DFT results

crystal	space group	functional	calculated band gap [eV]
Ca1 S4 Sb2	R-3m	RS-DDH	1.39